First-principles data

Formula; Space group; Method; Result
F6 Mn1 Ti1; P-1; DFT-PBEsol; volume of the conventional unit cell (8 atoms) 116.3 Å³
Nb3 Pd7 Te2; P-4m2; DFT (r2SCAN); "conventional cell volume (Z = 1) 231.8 Å³; volume per atom 19.32 Å³"
Ag3 Hg2 In3 Te8; P-4; DFT-PBEsol; unit-cell volume (Z = 1) 534.2 Å³
Br6 Cd1 Cs1 Sc1; P312; DFT-PBEsol; "unit cell volume 340.1 Å³; number of atoms in the cell 9"
Co2 Fe1 Pd1; P4mm; PET-OMat-S (machine-learned potential); "unit cell volume 49.31 Å³; number of formula units Z 1"
B2 Be1 C36 Si34; Cm; DFT (r2SCAN); "conventional cell volume 1470 Å³; number of atoms in the cell 146"
ordered Ga1.5Al0.5O3; Cm; DFT-PBEsol; cell volume (20 atoms) 204.5 Å³
Cu2 Mg1 S1 Se1 Si1 Te2; Cm; rVV10+U; unit cell volume (Z = 2) 399.8 Å³
Au1 Rh1 Th1; P4/nmm; DFT-PBE; "cell volume 127.7 Å³; number of atoms in the cell 6"
Al1 As3 V2; Cm; r2SCAN+rVV10; "volume of the conventional unit cell 187.2 Å³; number of formula units Z 2"
ordered ZnTe0.25Se0.75; P-43m; DFT-PBEsol; unit cell volume (8 atoms) 190.1 Å³
h-BN; P63/mmc; rev-vdW-DF2; volume of the conventional unit cell (4 atoms) 35.88 Å³